Computed values

- CdHgSSe (space group P3m1): vdW-DF-cx cell volume 106.9 Å³, number of formula units Z 1
- Al6Cu2RuW (space group #38): PET-OMAD-S (machine-learned potential) cell volume V 278.8 Å³, number of formula units Z 2
- CdHgSeTe (space group #25): Stillinger-Weber (force field) cell volume V (4 atoms) 123.1 Å³
- F2HPS (space group #14): r2SCAN+rVV10 unit cell volume 315.6 Å³, number of formula units Z 4
- Hg2MgSe6Zn3 (space group #8): PBE unit cell volume 1285 Å³, number of formula units Z 4
- AlNi7 (space group #139): PBEsol unit cell volume (Z = 2) 169.9 Å³, volume per atom 10.62 Å³
- Ti2RuAl3 (space group P3m1): r2SCAN conventional cell volume (6 atoms) 95.14 Å³
- Bi2Se5 (space group Fdd2): PBEsol volume of the conventional unit cell (56 atoms) 1914 Å³, volume per atom 34.17 Å³
- B2Ba4Sb2Se9 (space group #10): r2SCAN+rVV10 unit-cell volume (Z = 1) 500.5 Å³
- Be3MgSe4 (space group #215): r2SCAN volume of the conventional unit cell (8 atoms) 155.0 Å³
- Al2GaNb (space group #119): r2SCAN unit cell volume (Z = 2) 124.8 Å³
- AsTi3 (space group #223): MACE-MPA-0 (machine-learned potential) conventional cell volume (Z = 2) 124.4 Å³
- SiSn2V5 (space group #140): r2SCAN volume of the conventional unit cell (32 atoms) 508.8 Å³
- GeSn2S3Se3 (space group Cm): rev-vdW-DF2 unit-cell volume (18 atoms) 423.4 Å³
- Cd5Hg2Se2Te5 (space group #160): r2SCAN unit cell volume (hexagonal axes) 1408 Å³, number of formula units Z 3
- Ac8O24Sc7Y (space group #2): r2SCAN unit cell volume (40 atoms) 567.2 Å³
- LiOsSn4 (space group #140): r2SCAN unit cell volume 497.0 Å³, number of formula units Z 4
- AlW (space group #194): PBEsol cell volume (Z = 2) 61.16 Å³
- La2CoIrO6 (space group P21/c): PBE+U volume of the conventional unit cell (20 atoms) 256.4 Å³
- C3Si2Sn3 (space group #156): PBEsol volume of the unit cell 141.2 Å³, number of formula units Z 1
- CsCuBr3 (space group C2221): PBEsol unit cell volume 1183 Å³, number of formula units Z 8
- GdRu2Si2 (space group #139): r2SCAN unit cell volume 167.3 Å³, number of formula units Z 2
- B4Ta2W (space group #71): HISS unit-cell volume 139.3 Å³, number of formula units Z 2
- IrMn (space group #51): PBEsol (remark: not the ground state; doubtful) volume of the conventional unit cell 48.83 Å³, number of atoms in the cell 4